With DFT (PBEsol), we obtain for Mg3Zn2O5 (#71) (6 GPa) a lowest optical phonon at the zone centre (negative if imaginary) of 135.3 cm⁻¹, a mean lattice thermal conductivity at 300 K of 16.31 W/(m K) and a mean lattice thermal conductivity at 300 K with a single isotope of each element of 16.69 W/(m K). Calculations on Sr2TiGeO6 (#225) with PET-OMat-S (machine-learned potential) yield a lowest optical phonon at the zone centre (negative if imaginary) of 48.50 cm⁻¹, a mean lattice thermal conductivity at 300 K of 6.603 W/(m K) and a mean lattice thermal conductivity at 300 K with a single isotope of each element of 6.638 W/(m K). Calculations on ScTiNbAu (#99) with DFT (r2SCAN) yield a lowest optical phonon at the zone centre (negative if imaginary) of 107.3 cm⁻¹. Calculations on Al4As3Sb (#25) (-0.5% isotropic strain within the (001) plane) with DFT (r2SCAN) yield a lowest optical phonon at the zone centre (negative if imaginary) of 72.46 cm⁻¹, a mean lattice thermal conductivity at 300 K of 51.65 W/(m K) and a mean lattice thermal conductivity at 300 K with a single isotope of each element of 52.49 W/(m K). With DFT (PBEsol), we obtain for IrAgCu2Al4 (#156) a lowest optical phonon at the zone centre (negative if imaginary) of 69.64 cm⁻¹. With hybrid DFT (HSE06), we obtain for IrRhZnGa (F-43m) a lowest optical phonon at the zone centre (negative if imaginary) of 173.5 cm⁻¹. Calculations on MgPbSn2Te4 (#10) (+1.5% isotropic strain within the (001) plane) with DFT (PBEsol) yield a lowest optical phonon at the zone centre (negative if imaginary) of 32.25 cm⁻¹. Calculations on TiNbAu (#129) (4 GPa) with DFT (PBEsol) yield a lowest optical phonon at the zone centre (negative if imaginary) of 84.77 cm⁻¹. Calculations on Si5C3 (#160) (-2% uniaxial strain parallel to [0001]) with non-SCC DFTB (tight binding) (remark: doubtful: it relaxed to a cell whose proportions differ from the given one's by over 8%) yield a lowest optical phonon at the zone centre (negative if imaginary) of 115.9 cm⁻¹. With MACE-MPA-0 (machine-learned potential), we obtain for PdNiF6 (#148) (+2.25% shear, axes [0001] and [11-20]) a lowest optical phonon at the zone centre (negative if imaginary) of 119.7 cm⁻¹. With DFT (LDA), we obtain for titanium disulfide (#186) (+1.6% isotropic strain within the (0001) plane) a lowest optical phonon at the zone centre (negative if imaginary) of 27.96 cm⁻¹. Calculations on ScNi2Pb (Fm-3m) with SevenNet-l3i5 (machine-learned potential) yield a lowest optical phonon at the zone centre (negative if imaginary) of 115.1 cm⁻¹. Calculations on GaAl3N4 (C2/m) (-2% biaxial strain in the (001) plane) with DFT (r2SCAN) yield a lowest optical phonon at the zone centre (negative if imaginary) of 226.5 cm⁻¹, a mean lattice thermal conductivity at 300 K of 32.02 W/(m K) and a mean lattice thermal conductivity at 300 K with a single isotope of each element of 32.30 W/(m K). With DFT (r2SCAN), we obtain for TiCuZnCd (#47) a lowest optical phonon at the zone centre (negative if imaginary) of 44.34 cm⁻¹. Calculations on TaSnSi2CGe3 (#8) with hybrid DFT (HSE06) yield a lowest optical phonon at the zone centre (negative if imaginary) of 50.14 cm⁻¹. Calculations on alpha-carbon monoxide (1 GPa) with r²SCAN+D3(BJ) yield a lowest optical phonon at the zone centre (negative if imaginary) of 60.10 cm⁻¹. Calculations on HfSnS2Se2 (Pm) with rev-vdW-DF2 yield a lowest optical phonon at the zone centre (negative if imaginary) of 46.89 cm⁻¹. With rVV10, we obtain for InSe (C2/m) (remark: doubtful: it relaxed to a cell whose proportions differ from the given one's by over 8%) a lowest optical phonon at the zone centre (negative if imaginary) of 50.35 cm⁻¹. With DFT (PBEsol), we obtain for Cd4STe3 (#156) a lowest optical phonon at the zone centre (negative if imaginary) of 23.08 cm⁻¹, a mean lattice thermal conductivity at 300 K of 3.046 W/(m K), a lattice thermal conductivity across the c axis at 300 K of 3.153 W/(m K), a lattice thermal conductivity along the c axis at 300 K of 2.833 W/(m K) and a mean lattice thermal conductivity at 300 K with a single isotope of each element of 3.079 W/(m K). Calculations on Ge4SSeTe2 (#166) (1.5 GPa) with PET-MAD-S 1.6 (machine-learned potential) yield a lowest optical phonon at the zone centre (negative if imaginary) of -118.5 cm⁻¹. With DFT (PBEsol), we obtain for TaNi2Cu (#119) a lowest optical phonon at the zone centre (negative if imaginary) of 163.2 cm⁻¹, a resistivity from phonons at 300 K (in the basal plane) of 47.06 μΩ cm, a resistivity from phonons at 300 K (along c) of 225.5 μΩ cm, an electron-phonon coupling constant λ of 0.907 and an electrons' mean free path at 300 K of 3.204 nm. With rev-vdW-DF2, we obtain for Sn2SSe2Te (P3m1) a lowest optical phonon at the zone centre (negative if imaginary) of 26.87 cm⁻¹. With rVV10, we obtain for Pb2CdI6 (#162) (6 GPa) a lowest optical phonon at the zone centre (negative if imaginary) of 10.34 cm⁻¹. Calculations on Ca3MoO6 (#148) with DFT (r2SCAN) yield a lowest optical phonon at the zone centre (negative if imaginary) of 111.8 cm⁻¹.